Simulation summary

- AlInAg₂Pd₂Zr₂ [P4̄m2, tetragonal], neutral vacant aluminum site, 32-atom cell, μi = μi(pure element): HSE06 (remark: doubtful: it includes the strain energy of another functional's geometry) energy of formation 3.02 eV
- Al₂NiTi [P4/mmm, tetragonal], neutral titanium antisite on the aluminum site, 32-atom cell, μi = μi(pure element): HSE06 (remark: doubtful: it includes the strain energy of another functional's geometry) energy of formation 1.06 eV
- Nb₃Bi₄LiO₁₄ [C2/c, monoclinic], neutral vacant bismuth site (7-fold site), 44-atom cell, μi = μi(pure element): r²SCAN+rVV10 energy of formation 5.95 eV
- PdSr₂O₃ [Immm, orthorhombic], neutral vacant oxygen site, Wyckoff 2d, x = 0.5, y = 0, z = 0.5, oxygen-rich growth conditions: r²SCAN energy of formation 3.11 eV